[r2SCAN meta-GGA] SrZn2InSn (space group I4mm, No. 107): V/N = 24.3 Å³ per atom
[r2SCAN meta-GGA] TlMnNpS4 (space group P21/m, No. 11): ⟨V_Bader⟩(Tl) = 31.2 Å³, ⟨V_Bader⟩(Mn) = 11.2 Å³, ⟨V_Bader⟩(Np) = 19.4 Å³, ⟨V_Bader⟩(S) = 27.2 Å³
[r2SCAN meta-GGA] Y4Ga5Si2 (space group P2/m, No. 10) (remark: metallic, and in good metals electrons carry most of the heat): B/G ratio = 1.85, longitudinal wave velocity = 5.03 km/s, shear sound velocity = 2.82 km/s, average speed of sound = 3.14 km/s, Debye characteristic temperature = 338 K, minimum lattice contribution to the thermal conductivity = 0.78 W/m-K
[r2SCAN+SOC] Sc6Au5Ga(010) surface (space group Cmmm, No. 65), 21.4 Å thick film (remark: doubtful): density of states N(E) averaged over approximately EF ± 0.2 eV = 0.610 states/eV per atom